Calculated properties

CeTh2O4Se2 (space group I4mm) by r2SCAN → cell volume V 312.1 Å³, number of atoms in the cell 18, volume per atom 17.34 Å³
hafnium molybdenum silicide HfMoSi4 (space group #123) by MACE-MPA-0 (machine-learned potential) → cell volume V 86.12 Å³, number of atoms in the cell 6, volume per atom 14.35 Å³
V3TaRu2 intermetallic (space group #123) by PET-OMAD-S (machine-learned potential) → cell volume V (Z = 1) 82.65 Å³
CsRbK2Na4Se4 (space group #107) by PBEsol → cell volume V 722.1 Å³, number of atoms in the cell 24, volume per atom 30.09 Å³